Simulation summary

With r2SCAN meta-GGA, we obtain for hexagonal Mo<sub>2</sub>Co<sub>3</sub>Cu (#187) a spin polarization P close to the Fermi level of -24.76 % and a largest single-site spin moment (m<sub>max</sub>) of 1.637 Bohr magnetons.